First-principles data

r2SCAN+rVV10 predicts that Cu₃NbSe₄(100) on top of SnO(001) has a closest atomic contact across the interface of 2.58 angstrom.

r2SCAN+rVV10 gives NbP(001) on top of GaAs(110) a closest atomic contact across the interface of 2.59 angstrom.

r2SCAN+rVV10 gives SrHg(100) on top of BaGeO₃(001) a closest atomic contact across the interface of 2.42 angstrom and an interface dipole (ID) of 1.26 eV.

r2SCAN+rVV10 gives Pm-3m LuPd(100) on Fm-3m CaO(100), fit 2 a closest atomic contact across the interface of 2.07 angstrom and an interface dipole (ID) of 2.78 eV.

r2SCAN+rVV10 gives PtSe₂(0001) on top of Xe(111) a closest atomic contact across the interface of 3.93 angstrom and an interface dipole (ID) of 0.14 eV.

r2SCAN+rVV10 gives Pt(110) on top of BiO₂(100) a closest atomic contact across the interface of 1.93 angstrom and an interface dipole (ID) of 0.573 eV.

r2SCAN+rVV10 gives Ti(0001) on top of AlSb(111)B a closest atomic contact across the interface of 2.71 angstrom and an interface dipole (ID) of -0.657 eV.

r2SCAN+rVV10 predicts that PtSn₂(110) on top of tetragonal HfO₂(100) has a closest atomic contact across the interface of 2.24 angstrom and an interface dipole (ID) of 0.836 eV.

r2SCAN+rVV10 predicts that Fm-3m Au(100) on P4/nmm LaSF(001) has a closest atomic contact across the interface of 2.49 angstrom and an interface dipole (ID) of 0.48 eV.

r2SCAN+rVV10 predicts that CaAg(010) on top of AlF₃(0001) has a closest atomic contact across the interface of 2.17 angstrom and an interface dipole (ID) of -3.70 eV.

r2SCAN+rVV10 gives ThIr₅(101̄0) on top of triclinic HfZrO₄(101) [baddeleyite (-101)] a closest atomic contact across the interface of 2.17 angstrom and an interface dipole (ID) of -0.16 eV.

r2SCAN+rVV10 gives Sr₂In₂O₅(100) on top of SiGe(110) a closest atomic contact across the interface of 1.63 angstrom.

r2SCAN+rVV10 gives Cmmm Ta5B6(010) on F-43m SiC(110) a closest atomic contact across the interface of 1.60 angstrom.

r2SCAN+rVV10 predicts that Pm-3n Nb3Ge(111) on P-3m1 ZrS2(0001) has a closest atomic contact across the interface of 2.40 angstrom and an interface dipole (ID) of -1.72 eV.

r2SCAN+rVV10 gives PrPt₂(110) on top of cubic ZnS(110) a closest atomic contact across the interface of 2.44 angstrom and an interface dipole (ID) of -0.83 eV.

r2SCAN+rVV10 gives AgInTe₂(001) on top of InGaSb₂(001) [zincblende (100)], fit 4 a minimum atom–atom separation across the interface of 2.69 angstrom.

r2SCAN+rVV10 gives I4/mmm Pt2Si(100) on Cmcm BaCu4S3(011) a closest atomic contact across the interface of 2.39 angstrom and an interface dipole (ID) of 0.85 eV.

r2SCAN+rVV10 predicts that hexagonal NbN(101̄1) on top of hexagonal MoS₂(0001) has a closest atomic contact across the interface of 2.46 angstrom and an interface dipole (ID) of -1.26 eV.

r2SCAN+rVV10 predicts that Pt(100) on top of Cu₂CdSiTe₄(001) has a closest atomic contact across the interface of 2.57 angstrom and an interface dipole (ID) of 1.03 eV.

r2SCAN+rVV10 predicts that ZrMo₂(100) on top of TaAs(001) has a closest atomic contact across the interface of 2.55 angstrom.

r2SCAN+rVV10 predicts that Cr(110) on top of cubic C(110), fit 3 has a closest atomic contact across the interface of 1.92 angstrom.

r2SCAN+rVV10 predicts that LaPt₂(111) on top of Te₂SO₇(110) has a closest atomic contact across the interface of 2.08 angstrom and an interface dipole (ID) of -1.87 eV.

r2SCAN+rVV10 predicts that HfH₂(112) on top of HfSiO₄(110), fit 2 has a closest atomic contact across the interface of 2.16 angstrom and an interface dipole (ID) of -0.548 eV.

r2SCAN+rVV10 gives ScB₁₂(111) on top of SnS(100) a closest atomic contact across the interface of 1.94 angstrom and an interface dipole (ID) of 1.40 eV.

r2SCAN+rVV10 predicts that I41/amd Mo2N(001) on P42/mmc PtS(101) has a closest atomic contact across the interface of 2.37 angstrom and an interface dipole (ID) of -1.81 eV.

r2SCAN+rVV10 gives PtSe₂(0001) on top of LaVO₄(001) a closest atomic contact across the interface of 2.86 angstrom and an interface dipole (ID) of -0.0480 eV.

r2SCAN+rVV10 predicts that Mo₃Al₂C(110) on top of Ca₃SnO(110) has a closest atomic contact across the interface of 2.85 angstrom and an interface dipole (ID) of 2.05 eV.

r2SCAN+rVV10 gives PdCoO₂(0001) on top of LuPO₄(110) a closest atomic contact across the interface of 2.05 angstrom and an interface dipole (ID) of -0.63 eV.

r2SCAN+rVV10 gives P3121 GeO2(10-10) on R3m MoS2(0001) a closest atomic contact across the interface of 2.54 angstrom.

r2SCAN+rVV10 predicts that ZrMo₂(110) on top of monoclinic Al₂O₃(100) has a closest atomic contact across the interface of 2.27 angstrom and an interface dipole (ID) of 1.30 eV.

r2SCAN+rVV10 gives CdSnAs₂(100) on top of MgGeAs₂(001) a minimum atom–atom separation across the interface of 2.38 angstrom.

r2SCAN+rVV10 predicts that Cs(110) on top of Bi₂O₂Se(103) has a closest atomic contact across the interface of 2.81 angstrom.